Calculated properties

r2SCAN meta-GGA gives the (110) face of A15 BiNb3 (top layer half a layer of Bi, then Nb) an E_surf of 1.84 J m-2.

r2SCAN+D3(BJ)-ATM gives the (100) face of Sr2Pd4As3 (strontium palladium arsenide) (I-4m2) (t_film = 8.5 Å) an E_surf of 1.26 J m-2.